First-principles data

Crystal, Space group, Functional, Remark, Formation energy referenced to the F-43m phases of CdTe and ZnTe [meV atom⁻¹]
CdZn3Te4, "P-43m, no. 215", HSE06+D3(BJ), doubtful: it includes the strain energy of another functional's geometry, 8.707